crystal	symmetry	method	result
Pb4As2ClBr	P2/m	DFT (r2SCAN)	unit cell volume 241.6 Å³; number of formula units Z 1
NaH₂SI	Pmma	r²SCAN+SOC	unit cell volume (Z = 2) 243.1 Å³
CaCu5-type Fe₅Y	P6/mmm	DFT (r2SCAN)	unit cell volume (6 atoms) 89.94 Å³
purple plague (Al₂Au)	Fm-3m	DFT (PBEsol)	unit cell volume 216.3 Å³; number of formula units Z 4; volume per atom 18.03 Å³
TiZrHf₆N₈	Fm-3m	PET-OMat-S (machine-learned potential)	unit cell volume (64 atoms) 734.7 Å³; volume per atom 11.48 Å³
Bi4Se3	R-3m	GFN1-xTB (tight binding)	unit cell volume (hexagonal axes, 21 atoms) 576.3 Å³
fergusonite NbLuO₄	-	PET-OMat-S+D3(BJ) (machine-learned potential)	unit cell volume (24 atoms) 284.5 Å³; volume per atom 11.86 Å³
wurtzite MnO	-	r²SCAN+U	unit cell volume (4 atoms) 53.20 Å³; volume per atom 13.30 Å³
LaH₂Br	R-3m	rev-vdW-DF2	unit cell volume (hexagonal axes, 24 atoms) 443.7 Å³; volume per atom 18.49 Å³
V₄C₃N	Pm-3m	GFN1-xTB (tight binding)	unit cell volume (8 atoms) 69.21 Å³
HfSSe	P3m1	DFT-LDA	unit cell volume 66.07 Å³; number of atoms in the cell 3
LiBa4B3N6	Im-3m	DFT (r2SCAN)	unit cell volume (28 atoms) 485.0 Å³
zinc-blende ZnS	F-43m	DFT-LDA	unit cell volume 149.3 Å³; number of formula units Z 4
Zn₇S₃SeTe₃	R3m	DFT (PBEsol)	unit cell volume (hexagonal axes, 42 atoms) 977.2 Å³
SnSr₂H₈	C2/m	DFT (PBEsol)	unit cell volume 312.9 Å³; number of atoms in the cell 22
La₂MgCa	Pmm2	DFT (r2SCAN)	unit cell volume 137.2 Å³; number of formula units Z 1